## FeCoGa$_{2}$ [P4/mmm]
DFT-r2SCAN results
imaginary part of the interband dielectric function at 0.5 eV: 8.4
imaginary part of the interband dielectric function at 0.75 eV: 17
imaginary part of the interband dielectric function at 1 eV: 24
imaginary part of the interband dielectric function at 1.25 eV: 29
imaginary part of the interband dielectric function at 1.5 eV: 31
imaginary part of the interband dielectric function at 2 eV: 22